Simulation summary

We ran PET-OMat-S (machine-learned potential) on ZrTi3N2 (space group Amm2) and found that its volume of the conventional unit cell (12 atoms) is 160.8 Å³.

We ran PBEsol on rock-salt InN (space group Fm-3m) (remark: doubtful) and found that its cell volume is 100.5 Å³ and its number of formula units Z is 4.

When LuYIr6BC3 (space group P-6m2, no. 187) is calculated with RPBE, the cell volume is 161.1 Å³, the number of formula units Z is 1 and the volume per atom is 13.42 Å³.

When ordered In0.25Ga0.5Al0.25P (space group C2, no. 5) is calculated with PBEsol, the unit cell volume is 683.7 Å³, the number of atoms in the cell is 32 and the volume per atom is 21.37 Å³.

We ran PBE on Sc5NiSi4 (space group Cmcm, no. 63) and found that its unit cell volume (Z = 4) is 722.8 Å³.

When Ru2PtNi (space group P3m1, no. 156) is calculated with PBEsol, the cell volume (4 atoms) is 52.68 Å³ and the volume per atom is 13.17 Å³.

We ran r²SCAN+rVV10 on MgAl6As4Se4 (space group F-43m) and found that its cell volume is 1441 Å³ and its number of atoms in the cell is 60.

We ran r2SCAN on MgB (space group R-3m, no. 166) and found that its unit cell volume (hexagonal axes) is 150.9 Å³ and its number of formula units Z is 6.

We ran r2SCAN on BaRhIrGa2 (space group I-4m2) and found that its cell volume is 206.2 Å³ and its number of atoms in the cell is 10.

When chalcopyrite ZnSnP2 (space group I-42d) is calculated with PBEsol+D3(BJ), the volume of the conventional unit cell (16 atoms) is 346.4 Å³.

When rock salt indium monoarsenide (space group Fm-3m, no. 225) is calculated with PET-OMat-S (machine-learned potential), the unit-cell volume (8 atoms) is 190.1 Å³.

We ran r²SCAN-L on CaVB4 (space group P6/mmm, no. 191) and found that its unit cell volume is 57.81 Å³ and its number of formula units Z is 1.

We ran MACE-MPA-0 (machine-learned potential) on Pt4Pd6LiAu (space group I4/mmm) and found that its cell volume V (24 atoms) is 371.7 Å³.

When SrPd2Al (space group Pmmn, no. 59) is calculated with MACE-MPA-0 (machine-learned potential), the unit cell volume is 182.1 Å³, the number of formula units Z is 2 and the volume per atom is 22.76 Å³.

When Ag2Sc3AsTe4 (space group R-3m) is calculated with r²SCAN+rVV10, the unit cell volume (hexagonal axes) is 741.0 Å³ and the number of formula units Z is 3.

We ran PBE0 on iridium(IV) selenide (IrSe2) (space group Pnma, no. 62) and found that its volume of the conventional unit cell (Z = 8) is 467.8 Å³ and its volume per atom is 19.49 Å³.